DFT results

* Zr2NbPt [P4/mmm]: r2SCAN plasma frequency 5.41 eV, rms Fermi velocity 4.97 ×10⁵ m/s, resistivity times mean free path 9.41 ×10⁻¹⁶ Ω m², lowest plasma frequency 4.86 eV, highest plasma frequency 6.36 eV, resistivity times mean free path along best axis 7.05 ×10⁻¹⁶ Ω m²
* DyCu2Si2 [I4/mmm]: r2SCAN plasma frequency 5.07 eV, rms Fermi velocity 8.08 ×10⁵ m/s, resistivity times mean free path 15.9 ×10⁻¹⁶ Ω m², lowest plasma frequency 5.03 eV, highest plasma frequency 5.09 eV, resistivity times mean free path along best axis 14.2 ×10⁻¹⁶ Ω m²
* Ti4TaMn5 [P4/mmm]: r2SCAN plasma frequency 4.06 eV, rms Fermi velocity 3.52 ×10⁵ m/s, resistivity times mean free path 11.3 ×10⁻¹⁶ Ω m², lowest plasma frequency 2.81 eV, highest plasma frequency 4.56 eV, resistivity times mean free path along best axis 8.77 ×10⁻¹⁶ Ω m²
* Zr4VFe5 [P4/mmm]: r2SCAN plasma frequency 3.67 eV, rms Fermi velocity 3.74 ×10⁵ m/s, resistivity times mean free path 15.4 ×10⁻¹⁶ Ω m², lowest plasma frequency 2.08 eV, highest plasma frequency 4.24 eV, resistivity times mean free path along best axis 11.6 ×10⁻¹⁶ Ω m²
* Ba2Zn3In4Ge [P-4m2]: r2SCAN plasma frequency 3.83 eV, rms Fermi velocity 6.42 ×10⁵ m/s, resistivity times mean free path 23.5 ×10⁻¹⁶ Ω m², lowest plasma frequency 2.24 eV, highest plasma frequency 4.41 eV, resistivity times mean free path along best axis 18.1 ×10⁻¹⁶ Ω m²
* PaFeAsN [P4/nmm]: r2SCAN plasma frequency 1.27 eV, rms Fermi velocity 2.26 ×10⁵ m/s, resistivity times mean free path 79.7 ×10⁻¹⁶ Ω m², lowest plasma frequency 0.96 eV, highest plasma frequency 1.40 eV, resistivity times mean free path along best axis 68.3 ×10⁻¹⁶ Ω m²
* La2Au3Ge [Fmmm]: r2SCAN plasma frequency 2.91 eV, rms Fermi velocity 3.71 ×10⁵ m/s, resistivity times mean free path 25.5 ×10⁻¹⁶ Ω m², lowest plasma frequency 2.49 eV, highest plasma frequency 3.14 eV, resistivity times mean free path along best axis 24.0 ×10⁻¹⁶ Ω m²
* CaCu2Al2 [P4/nmm]: r2SCAN plasma frequency 5.68 eV, rms Fermi velocity 7.06 ×10⁵ m/s, resistivity times mean free path 11.5 ×10⁻¹⁶ Ω m², lowest plasma frequency 4.56 eV, highest plasma frequency 6.16 eV, resistivity times mean free path along best axis 9.46 ×10⁻¹⁶ Ω m²
* Sc3Pd12Bi [P4/mmm]: r2SCAN plasma frequency 3.08 eV, rms Fermi velocity 3.93 ×10⁵ m/s, resistivity times mean free path 23.9 ×10⁻¹⁶ Ω m², lowest plasma frequency 2.54 eV, highest plasma frequency 3.32 eV, resistivity times mean free path along best axis 21.7 ×10⁻¹⁶ Ω m²
* AgTe3 [Im-3m]: r2SCAN+rVV10 plasma frequency 6.74 eV, rms Fermi velocity 9.26 ×10⁵ m/s, resistivity times mean free path 11.8 ×10⁻¹⁶ Ω m²
* YRuRhGe2 [I-4m2]: r2SCAN plasma frequency 4.75 eV, rms Fermi velocity 6.62 ×10⁵ m/s, resistivity times mean free path 14.8 ×10⁻¹⁶ Ω m², lowest plasma frequency 3.99 eV, highest plasma frequency 5.99 eV, resistivity times mean free path along best axis 9.43 ×10⁻¹⁶ Ω m²
* Sc2ZrAlN [P4/mmm]: r2SCAN plasma frequency 3.74 eV, rms Fermi velocity 4.33 ×10⁵ m/s, resistivity times mean free path 15.7 ×10⁻¹⁶ Ω m², lowest plasma frequency 3.49 eV, highest plasma frequency 4.20 eV, resistivity times mean free path along best axis 12.9 ×10⁻¹⁶ Ω m²